{"formula": "(310)-oriented CsAgMoS4 surface", "sg": "#82", "xc": "r2SCAN+rVV10", "specific surface energy [J/m²]": 0.29}
{"formula": "(110)-oriented K2SnO3 surface", "sg": "#62", "xc": "r²SCAN", "specific surface energy [J/m²]": 0.64}
{"formula": "(101)-oriented Y8Al surface", "sg": "#139", "case": "8.7-Å-thick slab", "xc": "PET-OMat-S (machine-learned potential)", "specific surface energy [J/m²]": 0.90}
{"formula": "Nb5Si3", "sg": "I4/mcm", "case": "(001) surface, ending in half a plane of Si over 2 Nb", "xc": "r²SCAN", "specific surface energy [J/m²]": 2.70}
{"formula": "(2-1-13)-oriented Ca3SiN3 surface", "sg": "#148", "xc": "r²SCAN", "remark": "perhaps lowered by a distortion", "specific surface energy [J/m²]": 1.08}
{"formula": "AgCuCdSiS4", "sg": "I-4", "case": "(001) surface", "xc": "r²SCAN", "remark": "may be polar", "specific surface energy [J/m²]": 1.15}
{"formula": "(110)-oriented KAg3Te2 surface", "sg": "#12", "case": "8.6-Å-thick slab", "xc": "r²SCAN", "specific surface energy [J/m²]": 0.28}
{"formula": "(102)-oriented MgZnS2 surface", "sg": "#122", "xc": "r²SCAN", "specific surface energy [J/m²]": 0.60}
{"formula": "Hf", "sg": "P6/mmm", "case": "(21-30) surface", "xc": "r²SCAN", "specific surface energy [J/m²]": 2.18}
{"formula": "(0001)-oriented Al4Mo2O9 surface", "sg": "#165", "xc": "r²SCAN", "specific surface energy [J/m²]": 2.47}
{"formula": "(100)-oriented CrB-type TaB surface", "case": "9.8-Å-thick slab", "xc": "r²SCAN", "specific surface energy [J/m²]": 4.32}
{"formula": "ZrNi2Si", "sg": "P63/mmc", "case": "(10-10) surface, 10.2 Å film", "xc": "r²SCAN", "specific surface energy [J/m²]": 2.74}
{"formula": "(001)-oriented CaY3O2N2 surface", "sg": "#139", "xc": "r²SCAN", "specific surface energy [J/m²]": 1.06}
{"formula": "Ba2SnTe3", "sg": "C2/c", "case": "(001) surface, 9.0 Å film", "xc": "PET-OMAD-S (machine-learned potential)", "specific surface energy [J/m²]": 0.30}
{"formula": "(001)-oriented Sr4V3O10 surface", "sg": "#139", "case": "terminated by O over Sr", "xc": "r²SCAN", "specific surface energy [J/m²]": 0.71}
{"formula": "(100)-oriented ScTiN surface", "sg": "#216", "xc": "r²SCAN", "specific surface energy [J/m²]": 1.51}
{"formula": "(01-12)-oriented Fe6Co surface", "sg": "#166", "xc": "r²SCAN", "specific surface energy [J/m²]": 2.64}
{"formula": "(100)-oriented La4Ag3Sn surface", "sg": "#139", "case": "13.5-Å-thick slab", "xc": "HSE", "remark": "doubtful: it includes the strain energy of another functional's geometry", "specific surface energy [J/m²]": 0.77}
{"formula": "(210)-oriented ZrNb2N surface", "sg": "#129", "xc": "r²SCAN", "specific surface energy [J/m²]": 2.26}
{"formula": "(100)-oriented SrZnSnSe4 surface", "sg": "#43", "xc": "r2SCAN+rVV10", "specific surface energy [J/m²]": 0.59}
{"formula": "(100)-oriented BiSn3Se6 surface", "sg": "#11", "case": "terminated by Sn over Se and SnSe", "xc": "r2SCAN+rVV10", "specific surface energy [J/m²]": 0.34}
{"formula": "ZnSnS2", "sg": "P63mc", "case": "(10-11) surface", "xc": "r²SCAN", "specific surface energy [J/m²]": 0.30}
{"formula": "(101)-oriented SrCdSi2P4 surface", "sg": "#82", "xc": "r²SCAN", "remark": "perhaps lowered by a distortion", "specific surface energy [J/m²]": 0.57}
{"formula": "(110)-oriented RbAlO2 surface", "sg": "#122", "case": "4.0-Å-thick slab", "xc": "WC", "remark": "doubtful: it includes the strain energy of another functional's geometry", "specific surface energy [J/m²]": 1.27}
{"formula": "MnCoAl2", "sg": "P4/mmm", "case": "(100) surface, ending in half a plane of Al over MnCo", "xc": "r²SCAN", "specific surface energy [J/m²]": 2.34}
{"formula": "(001)-oriented Fe5Ni surface", "sg": "#65", "xc": "r²SCAN", "specific surface energy [J/m²]": 2.44}
{"formula": "(100)-oriented D023 MgAg3 surface", "case": "6.1-Å-thick slab", "xc": "PET-MAD-S 1.6 (machine-learned potential)", "specific surface energy [J/m²]": 1.04}
{"formula": "(001)-oriented Ru5ZnSi4 surface", "sg": "#123", "xc": "r²SCAN", "specific surface energy [J/m²]": 2.03}
{"formula": "Sc3FeC4", "sg": "Immm", "case": "(010) surface, 8.6 Å film", "xc": "GGA-PBEsol", "specific surface energy [J/m²]": 2.66}
{"formula": "(100)-oriented Ti2Co2In surface", "sg": "#127", "xc": "r²SCAN", "specific surface energy [J/m²]": 1.79}
{"formula": "(101)-oriented BaNb7O9 surface", "sg": "#123", "case": "terminated by a half layer of O over Nb2O2", "xc": "r²SCAN", "specific surface energy [J/m²]": 1.78}
{"formula": "Y2BC2H", "sg": "Pnma", "case": "(101) surface", "xc": "r²SCAN", "specific surface energy [J/m²]": 1.62}